Simulation summary

Q: What does HSE06+D3(BJ) give for HfV3S5Te3 (space group P3m1) (remark: another spin order may be lower)?
A: The net moment is 3.29 μB/formula unit.

Task: estimate the r²SCAN result for chromium aluminum carbide (space group C2/m) (remark: another spin order may be lower).
Answer: total spin moment 1.78 μB per formula unit

Task: estimate the r2SCAN+U result for Li2CrReO6 (space group R3).
Answer: total spin moment per formula unit 0.00 μB

Task: estimate the r²SCAN result for Ba3Si6O12N2 (space group R-3).
Answer: total spin moment 0.00 μB per formula unit

Task: estimate the r²SCAN result for EuPtSn2Si (space group I4mm) (remark: another spin order may be lower).
Answer: magnetic moment 6.91 μB per formula unit

Task: estimate the HSE06 result for SnGeO4 (space group P2_1/c).
Answer: magnetic moment 0.00 μB/formula unit

Task: estimate the r²SCAN result for Mn4FeCoAs4 (space group I222).
Answer: total spin moment 0.00 μB/formula unit

Task: estimate the PBE result for HoCo4B4 (space group P42/nmc) (remark: 4f moments left out).
Answer: total magnetic moment per formula unit 0.00 μB